r2SCAN gives Ca3Au8Bi (space group R3m, rhombohedral) a calculated band gap of 0.00 eV.
PBEsol gives ordered Cd0.5Hg0.25Zn0.25Se0.25S0.75 (space group Pmm2, orthorhombic) a mean electron mass of 0.07 m_e.
r²SCAN+SOC gives NaReF8 (space group P4/nmm) a valence spin splitting of 0.00 meV, a valence spin splitting coefficient α of 0.00 eV Å, a conduction spin splitting of 0.00 meV and a conduction spin splitting coefficient α of 0.00 eV Å.
r²SCAN with HSE06 band edges gives interstitial H in AgHg2AlS4 (space group I-42m) a transition level above valence band (+1/0) of 1.56 eV and a transition level below conduction band (+1/0) of 0.01 eV.
r2SCAN gives Na3Ba(O2)4 (space group I4/mmm, tetragonal) a plasma frequency of 1.51 eV, a rms Fermi velocity of 1.57 ×10⁵ m/s, a resistivity times mean free path of 36.4 ×10⁻¹⁶ Ω m², a lowest plasma frequency of 0.88 eV, a highest plasma frequency of 1.75 eV and a resistivity times mean free path along best axis of 28.4 ×10⁻¹⁶ Ω m².
r²SCAN+rVV10 gives K2LaBiTe4 (space group P2/m, monoclinic) a mean Bader basin volume (K) of 22.7 Å³, a mean Bader basin volume (La) of 23.7 Å³, a mean Bader basin volume (Bi) of 27.0 Å³ and a mean Bader basin volume (Te) of 50.9 Å³.
r²SCAN shifted to the HSE06 gap gives Li2Ti2CoRhSi2 (space group P-4m2, tetragonal) a refractive index at 589 nm (across c) of 5.61 and a refractive index at 589 nm (along c) of 5.69.
r2SCAN predicts that the (110) surface of Pr2Ni2Cd (space group P4/mbm) (ending in Pr over 2 Cd and, on the other side, ending in Ni over Pr2Ni2) has a mean surface energy of 1.15 J/m² and a mean tensile surface stress averaged over directions of 0.6 N/m.
r2SCAN gives RhSbO4 (space group I4_1md, tetragonal) a distance to the next valence band of 0.25 eV.
LDA (VWN) gives CsRbKBi (space group F-43m) a calculated smallest direct gap of 0.248 eV.
r2SCAN predicts that FeAl6 (space group Cmcm, orthorhombic) has a shear modulus of 67 GPa and a Young's modulus of 169 GPa.
r2SCAN predicts that ScZr3Fe8 (space group R3m) has a magnetisation of 0.92 T and a spin polarisation at Fermi level of 1 %.
r²SCAN with HSE06 band edges gives Mn incorporated on the Al sublattice (Mn_{Al}) in CaAl2SiO6 (space group Cc, monoclinic) (site 4a at 0.3 0.4 0.97) (remark: further charges may be stable) a unpaired electrons (charge +2) of 2, a unpaired electrons (charge +1) of 3, a unpaired electrons (charge 0) of 4, a unpaired electrons (charge -1) of 5 and a unpaired electrons (charge -2) of 4.
HSE06 predicts that Pt3Al (space group Pm-3m) (-3.6% biaxial strain in the (001) plane) has a calculated band gap of 0.00 eV.
HSE06 predicts that AlMo7 (space group P4/mmm, tetragonal) has an energy of formation of 0.00 eV/atom.
r²SCAN+rVV10 predicts that Gd3Ir2Te (space group Pmn21) has a density of 11.20 g/cm³, a cohesive energy of 6.14 eV/atom and a states at Fermi level of 0.402 per eV per atom.
r2SCAN predicts that CuAuF6 (space group R-3, rhombohedral) has an electron mass (in the ab plane) of 1.4 m_e and an electron mass (along c) of 0.88 m_e.
r2SCAN predicts that Sr3SeO6 (space group P2_1/c, monoclinic) has an energy of formation of -2.29 eV/atom.
r2SCAN gives Y2IrO5 (space group P-1) a net moment of 0.00 μB/atom.
r²SCAN+SOC gives mobile holes (h⁺) in bismuth trifluoride (space group Pnma, orthorhombic) a highest power factor over relaxation time (300 K) of 17 ×10¹⁰ W/(m K² s), a highest power factor over relaxation time (600 K) of 35 ×10¹⁰ W/(m K² s) and a highest power factor over relaxation time (900 K) of 47 ×10¹⁰ W/(m K² s).
r2SCAN gives YCoGa2 (space group Pnma, orthorhombic) a resistivity times mean free path along worst axis of 53.1 ×10⁻¹⁶ Ω m².
r2SCAN predicts that LaY3Co (space group Pm-3m, cubic) has an interband ε2 (3 eV) of 12 and an interband ε2 (5 eV) of 3.3.
r2SCAN predicts that Na2CaPd2O6 (space group C2/m) has a nearest neighbours (Pd–O) of 2.02 Å, a nearest neighbours (Ca–O) of 2.25 Å and a nearest neighbours (Na–O) of 2.31 Å.
r²SCAN with HSE06 band edges predicts that F on O's site in Zn2Ti3O8 (space group P4332) (site 24e at 0.11 0.14 0.39, in the growth that favours it most) (remark: further charges may be stable) has a formation energy with Fermi level in mid gap of -1.10 eV.
r2SCAN gives La4CO3 (space group Cmmm, orthorhombic) an electrons per atom (filled shells, O 2p) of 4.8 and a band centre from the Fermi level (filled shells, O 2p) of -4.86 eV.
r²SCAN+rVV10 gives Mg2N (space group P63mc) a barrier to sliding of 1.14 meV/Å² and a barrier to sliding, at the harder gap if there are two of 1.14 meV/Å².
PBEsol gives Sr2FeIr4Ge3 (space group P-4m2) (-1.5% uniaxial strain along [110]) a lattice constant a of 4.171 Å, a lattice constant c of 10.40 Å, a density of 11.18 g/cm³, a mean distance to the nearest neighbour of 2.618 Å, a shortest distance from Fe to its first shell of neighbours of 2.478 Å and a longest distance from Fe to its first shell of neighbours of 2.478 Å.
r2SCAN gives Mg2Ni7 (space group C2/m) an elastic constant (C46) of 17.4 GPa.
r2SCAN predicts that Cd2ZnTe2Se (space group Cmc2_1, orthorhombic) has a net moment of 0.00 μB/atom.
r²SCAN+rVV10 gives C11H15ClN4O (space group P-1, triclinic) a distance to the next valence band of 0.00 eV.
PBEsol gives La2Rh4PdBi3 (space group P-4m2) an energy of formation of -0.51 eV/atom.
r2SCAN predicts that La3Pt (space group Pnma, orthorhombic) has an interband ε2 (0.5 eV) of 102, an interband ε2 (0.75 eV) of 70, an interband ε2 (1 eV) of 51, an interband ε2 (1.25 eV) of 40, an interband ε2 (1.5 eV) of 30 and an interband ε2 (2 eV) of 17.